Q: What does DFT (r2SCAN) give for SrCu2Ga (R-3m) (remark: metallic, and in good metals electrons carry most of the heat)?
A: The electron thermal conductivity ke at 300 K (WF law) is 51 W/(m K), the Pugh's ductility index (B/G) is 2.13, the longitudinal sound velocity is 4.16 km/s, the transverse sound velocity is 2.23 km/s, the average speed of sound is 2.49 km/s, the Debye temp. is 270 K and the amorphous limit of the lattice thermal conductivity is 0.64 W/(m K).

Task: estimate the DFT (r2SCAN) result for monoclinic NdRuSi2 (P21/m) (remark: metallic, and in good metals electrons carry most of the heat).
Answer: electron thermal conductivity ke at 300 K (WF law) 21 W/(m K), Pugh's ductility index (B/G) 2.00, longitudinal sound velocity 5.73 km/s, transverse sound velocity 3.14 km/s, average speed of sound 3.50 km/s, Debye temp. 394 K and amorphous limit of the lattice thermal conductivity 0.96 W/(m K)

Task: estimate the DFT (r2SCAN) result for ullmannite-type NiSbSe (remark: metallic, and in good metals electrons carry most of the heat).
Answer: electron thermal conductivity ke at 300 K (WF law) 23 W/(m K), Pugh's ductility index (B/G) 1.80, longitudinal sound velocity 4.68 km/s, transverse sound velocity 2.64 km/s, average speed of sound 2.94 km/s, Debye temp. 328 K and amorphous limit of the lattice thermal conductivity 0.78 W/(m K)

Task: estimate the DFT (r2SCAN) result for orthorhombic Sr3Mg4Ge4 (Immm) (remark: metallic, and in good metals electrons carry most of the heat).
Answer: κe at 300 K (Wiedemann–Franz, PBEsol) 7.0 W/(m K), Pugh's ductility index (B/G) 1.21, longitudinal sound velocity 5.01 km/s, transverse sound velocity 3.15 km/s, average speed of sound 3.46 km/s, Debye temp. 356 K and amorphous limit of the lattice thermal conductivity 0.75 W/(m K)